{"compound": "Sr₃USc₂P₆", "space_group": "C2/m", "method": "r²SCAN", "unit-cell volume [Å³]": 574.1, "number of atoms in the cell": 24}
{"compound": "TeSO", "space_group": "P-1", "method": "r²SCAN+rVV10", "cell volume [Å³]": 542.6, "number of formula units Z": 8, "volume per atom [Å³]": 22.61}
{"compound": "Ta₆FeAl₂", "space_group": "P-62m", "method": "GGA-PBEsol", "unit cell volume (9 atoms) [Å³]": 147.6}
{"compound": "Ba₂LuO₃Br", "space_group": "P4/nmm", "method": "GGA-PBEsol", "unit-cell volume [Å³]": 281.1, "number of atoms in the cell": 14, "volume per atom [Å³]": 20.08}